Simulation summary

formula & space group & method & remark & net moment [μB/formula unit] \\
\hline
tetragonal zircon BiVO4 & I41/amd & HSE06 hybrid DFT & - & 0.00 \\
W4CoCu & R-3m & DFT-LDA & - & 0.00 \\
LiAgSe & P-43m & r2SCAN meta-GGA & - & 0.00 \\
YOF & P-43m & r2SCAN meta-GGA & - & 0.00 \\
CdInCl3 & Pnma & HSE06+D3 & - & 0.00 \\
K3Sr2WO6 & P-1 & r2SCAN+U & - & 1.00 \\
Nb4Sn3 & I-43d & r2SCAN meta-GGA & - & 0.00 \\
Ta5W3 & P4/mmm & r2SCAN meta-GGA & - & 0.00 \\
Hg4Te3Se & Pmn21 & r2SCAN+rVV10 & - & 0.00 \\
V4CrN5 & I4/m & DFT-LDA & another spin order may be lower & 2.40 \\
inverse Heusler Fe2NiSi & - & MS2 & - & 5.05 \\
LuNiO3 & Pnma & r2SCAN meta-GGA & - & 1.0 \\